Q: What does HSE06+SOC give for free carriers (electrons) in Sr7H12Br2 (P-6)?
A: The Seebeck coefficient at 900 K and a carrier concentration of 1e+18 cm⁻³ is -788 μV/K, the Seebeck coefficient at 900 K and a carrier concentration of 1e+19 cm⁻³ is -590 μV/K, the Seebeck coefficient at 900 K and a carrier concentration of 1e+20 cm⁻³ is -392 μV/K and the Seebeck coefficient at 900 K and a carrier concentration of 1e+21 cm⁻³ is -202 μV/K.

Q: What does r2SCAN+SOC give for holes in ZrPdSi (Pnma) (remark: The undoped crystal's own electrons and holes change the coefficient by 10 μV/K or more up to 10²¹ per cm³ at 300 K, up to 10²¹ at 600 K and up to 10²¹ at 900 K, and the second set's often at heavier doping and lower temperature too. Those values, of which some even have their sign reversed, hang on the overlap, and on giving electrons and holes the same relaxation time. HSE06 gives these bands no gap)?
A: The Seebeck coefficient at 900 K and a carrier concentration of 1e+18 cm⁻³ is -17 μV/K, the Seebeck coefficient at 900 K and a carrier concentration of 1e+19 cm⁻³ is -16 μV/K, the Seebeck coefficient at 900 K and a carrier concentration of 1e+20 cm⁻³ is -8 μV/K and the Seebeck coefficient at 900 K and a carrier concentration of 1e+21 cm⁻³ is 53 μV/K.

Q: What does r2SCAN+SOC give for free carriers (electrons) in GeAsSe (C2/m) (remark: The undoped crystal's own electrons and holes change the coefficient by 10 μV/K or more up to 10¹⁸ per cm³ at 600 K and up to 10¹⁹ at 900 K, and the second set's often at heavier doping and lower temperature too. Those values hang on the gap, and on giving electrons and holes the same relaxation time. r2SCAN usually makes a gap too narrow. HSE06 gives these bands a gap of 1.06 eV)?
A: The Seebeck coefficient at 900 K and a carrier concentration of 1e+18 cm⁻³ is -157 μV/K, the Seebeck coefficient at 900 K and a carrier concentration of 1e+19 cm⁻³ is -399 μV/K, the Seebeck coefficient at 900 K and a carrier concentration of 1e+20 cm⁻³ is -294 μV/K and the Seebeck coefficient at 900 K and a carrier concentration of 1e+21 cm⁻³ is -111 μV/K.

Task: estimate the r2SCAN+SOC result for holes in Ba(AsF6)F (P-1).
Answer: Seebeck coefficient at 900 K and a carrier concentration of 1e+18 cm⁻³ 760 μV/K, Seebeck coefficient at 900 K and a carrier concentration of 1e+19 cm⁻³ 562 μV/K, Seebeck coefficient at 900 K and a carrier concentration of 1e+20 cm⁻³ 363 μV/K and Seebeck coefficient at 900 K and a carrier concentration of 1e+21 cm⁻³ 160 μV/K

Q: What does HSE06+SOC give for holes in BaSnS2 (P2_1/c)?
A: The Seebeck coefficient at 900 K and a carrier concentration of 1e+18 cm⁻³ is 657 μV/K, the Seebeck coefficient at 900 K and a carrier concentration of 1e+19 cm⁻³ is 459 μV/K, the Seebeck coefficient at 900 K and a carrier concentration of 1e+20 cm⁻³ is 269 μV/K and the Seebeck coefficient at 900 K and a carrier concentration of 1e+21 cm⁻³ is 107 μV/K.

Q: What does HSE06+SOC give for free carriers (electrons) in stannite Cu2ZnSiSe4?
A: The Seebeck coefficient at 900 K and a carrier concentration of 1e+18 cm⁻³ is -421 μV/K, the Seebeck coefficient at 900 K and a carrier concentration of 1e+19 cm⁻³ is -237 μV/K and the Seebeck coefficient at 900 K and a carrier concentration of 1e+20 cm⁻³ is -130 μV/K.

Q: What does HSE06+SOC give for free carriers (electrons) in CdBeS2 (Pmc2_1)?
A: The Seebeck coefficient at 900 K and a carrier concentration of 1e+18 cm⁻³ is -467 μV/K, the Seebeck coefficient at 900 K and a carrier concentration of 1e+19 cm⁻³ is -273 μV/K and the Seebeck coefficient at 900 K and a carrier concentration of 1e+20 cm⁻³ is -110 μV/K.

Q: What does r2SCAN+SOC give for free carriers (electrons) in AgHg2InSe4 (Cm) (remark: The undoped crystal's own electrons and holes change the coefficient by 10 μV/K or more up to 10¹⁸ per cm³ at 300 K, up to 10¹⁹ at 600 K and up to 10¹⁹ at 900 K, and the second set's often at heavier doping and lower temperature too. Those values hang on the gap, and on giving electrons and holes the same relaxation time. r2SCAN usually makes a gap too narrow. HSE06 gives these bands a gap of 0.23 eV)?
A: The Seebeck coefficient at 900 K and a carrier concentration of 1e+18 cm⁻³ is -43 μV/K, the Seebeck coefficient at 900 K and a carrier concentration of 1e+19 cm⁻³ is -58 μV/K and the Seebeck coefficient at 900 K and a carrier concentration of 1e+20 cm⁻³ is -63 μV/K.

Task: estimate the HSE06+SOC result for free carriers (electrons) in PtSnS4 (C2/m).
Answer: Seebeck coefficient at 900 K and a carrier concentration of 1e+18 cm⁻³ -774 μV/K, Seebeck coefficient at 900 K and a carrier concentration of 1e+19 cm⁻³ -576 μV/K, Seebeck coefficient at 900 K and a carrier concentration of 1e+20 cm⁻³ -378 μV/K and Seebeck coefficient at 900 K and a carrier concentration of 1e+21 cm⁻³ -186 μV/K

Q: What does r2SCAN+SOC give for free carriers (electrons) in SmN (Fm-3m) (remark: The undoped crystal's own electrons and holes change the coefficient by 10 μV/K or more up to 10¹⁸ per cm³ at 300 K, up to 10¹⁹ at 600 K and up to 10²⁰ at 900 K, and the second set's often at heavier doping and lower temperature too. Those values hang on the gap, and on giving electrons and holes the same relaxation time. r2SCAN usually makes a gap too narrow. In the DFT code and without spin-orbit coupling, HSE06 gives these bands a gap of 0.65 eV)?
A: The Seebeck coefficient at 900 K and a carrier concentration of 1e+18 cm⁻³ is -61 μV/K, the Seebeck coefficient at 900 K and a carrier concentration of 1e+19 cm⁻³ is -85 μV/K and the Seebeck coefficient at 900 K and a carrier concentration of 1e+20 cm⁻³ is -143 μV/K.

Task: estimate the HSE06+SOC result for electrons in K2Pb2O3 (I213).
Answer: Seebeck coefficient at 900 K and a carrier concentration of 1e+18 cm⁻³ -577 μV/K, Seebeck coefficient at 900 K and a carrier concentration of 1e+19 cm⁻³ -380 μV/K, Seebeck coefficient at 900 K and a carrier concentration of 1e+20 cm⁻³ -199 μV/K and Seebeck coefficient at 900 K and a carrier concentration of 1e+21 cm⁻³ -76 μV/K

Task: estimate the HSE06+SOC result for holes in Rh3InPbS2 (R-3m).
Answer: Seebeck coefficient at 900 K and a carrier concentration of 1e+18 cm⁻³ -15 μV/K, Seebeck coefficient at 900 K and a carrier concentration of 1e+19 cm⁻³ -14 μV/K, Seebeck coefficient at 900 K and a carrier concentration of 1e+20 cm⁻³ -11 μV/K and Seebeck coefficient at 900 K and a carrier concentration of 1e+21 cm⁻³ 34 μV/K

Q: What does HSE06+SOC give for holes in Pb4Zr3TiO12 (Pm)?
A: The Seebeck coefficient at 900 K and a carrier concentration of 1e+18 cm⁻³ is 687 μV/K, the Seebeck coefficient at 900 K and a carrier concentration of 1e+19 cm⁻³ is 489 μV/K, the Seebeck coefficient at 900 K and a carrier concentration of 1e+20 cm⁻³ is 294 μV/K and the Seebeck coefficient at 900 K and a carrier concentration of 1e+21 cm⁻³ is 129 μV/K.

Task: estimate the HSE06+SOC result for free carriers (electrons) in CsLi2Cl3 (Pbcn).
Answer: Seebeck coefficient at 900 K and a carrier concentration of 1e+18 cm⁻³ -526 μV/K, Seebeck coefficient at 900 K and a carrier concentration of 1e+19 cm⁻³ -330 μV/K and Seebeck coefficient at 900 K and a carrier concentration of 1e+20 cm⁻³ -151 μV/K

Q: What does HSE06+SOC give for free carriers (electrons) in Ca5SnTe6 (C2/m)?
A: The Seebeck coefficient at 900 K and a carrier concentration of 1e+18 cm⁻³ is -624 μV/K, the Seebeck coefficient at 900 K and a carrier concentration of 1e+19 cm⁻³ is -427 μV/K, the Seebeck coefficient at 900 K and a carrier concentration of 1e+20 cm⁻³ is -234 μV/K and the Seebeck coefficient at 900 K and a carrier concentration of 1e+21 cm⁻³ is -75 μV/K.

Task: estimate the HSE06+SOC result for free carriers (electrons) in ScSeS (C2/m).
Answer: Seebeck coefficient at 900 K and a carrier concentration of 1e+18 cm⁻³ -422 μV/K, Seebeck coefficient at 900 K and a carrier concentration of 1e+19 cm⁻³ -424 μV/K, Seebeck coefficient at 900 K and a carrier concentration of 1e+20 cm⁻³ -236 μV/K and Seebeck coefficient at 900 K and a carrier concentration of 1e+21 cm⁻³ -83 μV/K

Q: What does r2SCAN+SOC give for free carriers (electrons) in Na2UTe2O10 (C2/m) (remark: The electrons are so heavy that they may hop rather than move in bands, which the calculation assumes)?
A: The Seebeck coefficient at 900 K and a carrier concentration of 1e+18 cm⁻³ is -798 μV/K, the Seebeck coefficient at 900 K and a carrier concentration of 1e+19 cm⁻³ is -600 μV/K, the Seebeck coefficient at 900 K and a carrier concentration of 1e+20 cm⁻³ is -401 μV/K and the Seebeck coefficient at 900 K and a carrier concentration of 1e+21 cm⁻³ is -197 μV/K.

Task: estimate the r2SCAN+SOC result for electrons in Ba2BiTaO6 (R-3).
Answer: Seebeck coefficient at 900 K and a carrier concentration of 1e+18 cm⁻³ -688 μV/K, Seebeck coefficient at 900 K and a carrier concentration of 1e+19 cm⁻³ -490 μV/K, Seebeck coefficient at 900 K and a carrier concentration of 1e+20 cm⁻³ -297 μV/K and Seebeck coefficient at 900 K and a carrier concentration of 1e+21 cm⁻³ -129 μV/K

Q: What does r2SCAN+SOC give for holes in BaAgScF6 (P-31c) (remark: The holes are so heavy that they may hop rather than move in bands, which the calculation assumes)?
A: The Seebeck coefficient at 900 K and a carrier concentration of 1e+18 cm⁻³ is 875 μV/K, the Seebeck coefficient at 900 K and a carrier concentration of 1e+19 cm⁻³ is 676 μV/K, the Seebeck coefficient at 900 K and a carrier concentration of 1e+20 cm⁻³ is 478 μV/K and the Seebeck coefficient at 900 K and a carrier concentration of 1e+21 cm⁻³ is 277 μV/K.

Q: What does r2SCAN+SOC give for free carriers (electrons) in LaAuGe (P6_3mc) (remark: The undoped crystal's own electrons and holes change the coefficient by 10 μV/K or more up to 10²¹ per cm³ at 300 K, up to 10²¹ at 600 K and up to 10²¹ at 900 K, and the second set's often at heavier doping and lower temperature too. Those values hang on the overlap, and on giving electrons and holes the same relaxation time. r2SCAN can close a real gap)?
A: The Seebeck coefficient at 900 K and a carrier concentration of 1e+18 cm⁻³ is -7 μV/K, the Seebeck coefficient at 900 K and a carrier concentration of 1e+20 cm⁻³ is -11 μV/K and the Seebeck coefficient at 900 K and a carrier concentration of 1e+21 cm⁻³ is -34 μV/K.

Q: What does HSE06+SOC give for electrons in La3SnO6 (R-3)?
A: The Seebeck coefficient at 900 K and a carrier concentration of 1e+18 cm⁻³ is -738 μV/K, the Seebeck coefficient at 900 K and a carrier concentration of 1e+19 cm⁻³ is -539 μV/K, the Seebeck coefficient at 900 K and a carrier concentration of 1e+20 cm⁻³ is -340 μV/K and the Seebeck coefficient at 900 K and a carrier concentration of 1e+21 cm⁻³ is -130 μV/K.

Task: estimate the r2SCAN+SOC result for electrons in LiYbAlF6 (P-31c) (remark: The undoped crystal's own electrons and holes change the coefficient by 10 μV/K or more up to 10²⁰ per cm³ at 300 K, up to 10²⁰ at 600 K and up to 10²⁰ at 900 K, and the second set's often at heavier doping and lower temperature too. Those values hang on the overlap, and on giving electrons and holes the same relaxation time. r2SCAN can close a real gap).
Answer: Seebeck coefficient at 900 K and a carrier concentration of 1e+18 cm⁻³ -60 μV/K, Seebeck coefficient at 900 K and a carrier concentration of 1e+19 cm⁻³ -60 μV/K, Seebeck coefficient at 900 K and a carrier concentration of 1e+20 cm⁻³ -59 μV/K and Seebeck coefficient at 900 K and a carrier concentration of 1e+21 cm⁻³ -47 μV/K

Task: estimate the r2SCAN+SOC result for free carriers (electrons) in ordered Mg0.5Hg0.5O (C2/c).
Answer: Seebeck coefficient at 900 K and a carrier concentration of 1e+18 cm⁻³ -606 μV/K, Seebeck coefficient at 900 K and a carrier concentration of 1e+19 cm⁻³ -409 μV/K, Seebeck coefficient at 900 K and a carrier concentration of 1e+20 cm⁻³ -227 μV/K and Seebeck coefficient at 900 K and a carrier concentration of 1e+21 cm⁻³ -99 μV/K

Task: estimate the r2SCAN+SOC result for holes in α-B (R-3m).
Answer: Seebeck coefficient at 900 K and a carrier concentration of 1e+18 cm⁻³ 542 μV/K, Seebeck coefficient at 900 K and a carrier concentration of 1e+19 cm⁻³ 346 μV/K and Seebeck coefficient at 900 K and a carrier concentration of 1e+20 cm⁻³ 168 μV/K